Simulation summary

tetragonal Nb2Ti3AlN3 (P4/mmm) by r²SCAN => bulk modulus K 209 GPa
orthorhombic Dy2EuS4 (Pnma) by r²SCAN => bulk modulus K 61 GPa
tetragonal VInMgO4 (P4122) by r²SCAN+U => bulk modulus K 171 GPa
orthorhombic Ga4RuCo3 (Pmmm) by r²SCAN => bulk modulus K 179 GPa
monoclinic Ga7Au4Y3 (C2/m) by r²SCAN => bulk modulus K 100 GPa
monoclinic C7H7LiO4 (P21/c) by r²SCAN+rVV10 => bulk modulus K 16 GPa
orthorhombic PtCoMnHf (Pmmm) by r²SCAN (remark: doubtful: it relaxed to a cell whose proportions differ from the given one's by over 8%) => bulk modulus K 161 GPa
Ti4Ni2C (Fd-3m) by r²SCAN => bulk modulus K 184 GPa
Cd8SeTe7 (R3m) by PBEsol => bulk modulus K 42 GPa
tetragonal PdCoMn2 (P4/mmm) by r²SCAN => bulk modulus K 157 GPa
orthorhombic Ti6Ge5 (Ibam) by r²SCAN => bulk modulus K 139 GPa
orthorhombic Zr4Si4Te2SeS (Ama2) by MACE-MPA-0 (machine-learned potential) (remark: doubtful: it relaxed to a cell whose proportions differ from the given one's by over 8%) => bulk modulus K 72 GPa
monoclinic RhP3O9 (Cc) by r²SCAN => bulk modulus K 74 GPa
TaNbRu3 (Cmmm) by PET-MAD-S 1.6 (machine-learned potential) => bulk modulus K 202 GPa
trigonal AlScSi2 (P-3m1) by r²SCAN => bulk modulus K 88 GPa
monoclinic Be2Ge2As3P (C2) by r²SCAN+rVV10 => bulk modulus K 82 GPa